First-principles data

According to PBEsol, CaYZn₄ (space group Immm) has a volume of the unit cell (Z = 2) of 239.0 Å³ and a volume per atom of 19.92 Å³.
According to r2SCAN, La₂OS₂ (space group Cmc2₁) has a volume of the unit cell (Z = 4) of 463.2 Å³.
According to r2SCAN, BaNi₃As₂ (space group P6/mmm) has a volume of the unit cell of 102.5 Å³ and a number of atoms in the cell of 6.
At the HSE06 level, B2 MgLa (space group Pm3̄m) shows a volume of the unit cell (2 atoms) of 63.23 Å³.
According to rev-vdW-DF2, SrCaSbBr (space group R3m) has a volume of the unit cell (hexagonal axes, 12 atoms) of 403.1 Å³.
At the r2SCAN level, Mn₃Fe₅ (space group Cmmm) shows a volume of the unit cell of 197.4 Å³ and a number of formula units Z of 2.
At the r2SCAN level, YRh₃Be (space group Pm3̄m) shows a volume of the unit cell of 75.45 Å³ and a number of formula units Z of 1.
According to r²SCAN+rVV10, Ag₂PuBr₈ (space group C2/m) has a volume of the unit cell (Z = 2) of 731.5 Å³.
At the HISS level, ScAuCu (space group P4/mmm) shows a volume of the unit cell (Z = 2) of 100.6 Å³.
At the HSE06 level, GaScAl3N5 (space group P1) shows a volume of the unit cell (10 atoms) of 113.2 Å³.
At the r2SCAN level, CsSiTe₃ (space group P1̄) shows a volume of the unit cell of 409.3 Å³, a number of atoms in the cell of 10 and a volume per atom of 40.93 Å³.
According to PBEsol, VPSiO (space group Pmc2₁) (remark: not the ground state) has a volume of the unit cell of 108.4 Å³, a number of formula units Z of 2 and a volume per atom of 13.55 Å³.
At the MACE-MPA-0 (machine-learned potential) level, Ca₂NbSnO₆ (space group I4/m) shows a volume of the unit cell of 260.6 Å³ and a number of formula units Z of 2.
According to r2SCAN, chalcopyrite CdGeP2 (space group I-42d) has a volume of the unit cell of 359.4 Å³ and a number of formula units Z of 4.
According to PET-OMat-S (machine-learned potential), Hf₂Zr₂VMoNi₂ (space group I4mm) has a volume of the unit cell (Z = 2) of 277.9 Å³.
According to SCAN+rVV10, CaAgGa3 (space group I4mm) has a volume of the unit cell of 195.5 Å³ and a number of atoms in the cell of 10.
According to r2SCAN, MnNi₁₂Ga₂Sb (space group I4/mmm) has a volume of the unit cell (32 atoms) of 367.7 Å³ and a volume per atom of 11.49 Å³.
According to rSCAN, MgSeO4 (space group I-4) has a volume of the unit cell (12 atoms) of 222.2 Å³.
According to PBE, InGaNAs (space group R3m) has a volume of the unit cell (hexagonal axes, 12 atoms) of 236.2 Å³.
According to r2SCAN, Sr₃CaN₂F₂ (space group R3̄m) has a volume of the unit cell (hexagonal axes) of 868.8 Å³ and a number of formula units Z of 6.
At the PBEsol level, Cd2HgZnS4 (space group P1) shows a volume of the unit cell of 375.1 Å³ and a number of formula units Z of 2.
According to PBEsol, Cd₄Bi₆O₁₃ (space group Amm2) has a volume of the unit cell of 718.0 Å³ and a number of formula units Z of 2.
According to PET-OMat-S+D3(BJ) (machine-learned potential), Li4BrCl3 (space group Pm-3m) has a volume of the unit cell of 134.8 Å³ and a number of atoms in the cell of 8.
According to PET-OMAD-S (machine-learned potential), MgHfPt₂Sb₂ (space group I4̄2d) has a volume of the unit cell (Z = 4) of 503.1 Å³ and a volume per atom of 20.96 Å³.